With r²SCAN, we obtain for YAgTe2 in P3m1 a unit cell volume of 127.6 Å³, a number of formula units Z of 1 and a volume per atom of 31.89 Å³.
With SCAN, we obtain for LiAg2Si in Fm-3m a unit cell volume (16 atoms) of 236.3 Å³ and a volume per atom of 14.77 Å³.
With HSE06, we obtain for HfZrSnC in P6_3mc a unit cell volume of 140.7 Å³ and a number of formula units Z of 2.
Calculations on Na6MnO4 in P63mc with r²SCAN yield a unit cell volume (Z = 2) of 294.8 Å³.
With PET-OMat-S (machine-learned potential), we obtain for ZrPdSn in F-43m a unit cell volume of 260.7 Å³ and a number of atoms in the cell of 12.
Calculations on KRbIn2As2O in Cm with PBEsol yield a unit cell volume (14 atoms) of 368.1 Å³.
With r2SCAN+D3(BJ), we obtain for Zr2TiGeO8 in Cmmm a unit cell volume of 270.8 Å³, a number of formula units Z of 2 and a volume per atom of 11.29 Å³.
Calculations on SmPd2Al3 in P6/mmm with r2SCAN+D3 yield a unit cell volume of 105.1 Å³, a number of formula units Z of 1 and a volume per atom of 17.51 Å³.